Computed values

When MnGa(001) on top of CaTiO3(010) is calculated with r2SCAN+rVV10, the shortest film–substrate distance is 1.94 Å.
We ran r2SCAN+rVV10 on monoclinic MoTe2(001) on top of ZnF2(100) and found that its shortest film–substrate distance is 3.03 Å and its interface dipole (ID) is -0.499 eV.
We ran r2SCAN+rVV10 on Si(111) on top of ScAl3N4(010) [wurtzite (11-20)] and found that its shortest film–substrate distance is 1.78 Å and its interface dipole (ID) is 1.98 eV.
We ran r2SCAN+rVV10 on Y3Al5O12(110) on top of NaHF2(01-12) and found that its shortest film–substrate distance is 1.79 Å.
We ran r2SCAN+rVV10 on Ti3AlC2(0001) on top of Y2MoO6(010) and found that its shortest film–substrate distance is 2.00 Å and its interface dipole (ID) is -0.0229 eV.
We ran r2SCAN+rVV10 on WC(10-10) on top of PbZrO3(001) and found that its shortest film–substrate distance is 2.22 Å and its interface dipole (ID) is 1.55 eV.
When P-6m2 MoC(11-20) on R-3c AlF3(10-11) is calculated with r2SCAN+rVV10, the shortest film–substrate distance is 2.18 Å and the interface dipole (ID) is -2.33 eV.
We ran r2SCAN+rVV10 on Pt2Si(112) on top of Sb2S3(100) and found that its shortest film–substrate distance is 2.35 Å and its interface dipole (ID) is 0.75 eV.